[r²SCAN with HSE06 band edges] monoclinic Y4C7 (space group P2_1/c, #14), carbon monovacancy, Wyckoff position 4e at (0.21, 0.12, 0.95) (remark: further charges may be stable): E_ZPL (electron capture, initial charge +3) = 0.87 eV, relaxation energy for electron capture in charge state +3 = 0.29 eV, avg. phonon energy (e⁻ capture at q = +3) = 44 meV, lower bound on the Huang–Rhys factor S for electron capture in charge state +3 = 6.6, classical barrier for electron capture by multiphonon emission at a center of charge +3 = 0.30 eV, vertical emission energy for radiative electron capture by the +3 state = 0.59 eV
[r²SCAN+U] rhombohedral CoSnO3 (space group R-3, #148): mh* (ab plane) = 20 mₑ, hole effective mass along [001] = 17 mₑ